Ru3Be on amorphous HfO2 by r2SCAN (remark: a learned potential made the glass) → work function of the parted electrode 4.429 eV, unrelaxed work of separation 2.459 J/m²